First-principles data

1. Ce4Rh12Si [Im-3m]: r2SCAN reflectance (450 nm) 55 %, reflectance (550 nm) 52 %, reflectance (633 nm) 48 %, reflectance (650 nm) 48 %
2. TiFeCoGe [F-43m]: r2SCAN reflectance (450 nm) 52 %, reflectance (550 nm) 49 %, reflectance (633 nm) 46 %, reflectance (650 nm) 46 %
3. La4PdZn [F-43m]: r2SCAN reflectance (450 nm) 58 %, reflectance (550 nm) 69 %, reflectance (633 nm) 71 %, reflectance (650 nm) 71 %
4. CaZn2Sn2 [P4/nmm]: r2SCAN reflectance (450 nm) 61 %, reflectance (550 nm) 59 %, reflectance (633 nm) 54 %, reflectance (650 nm) 53 %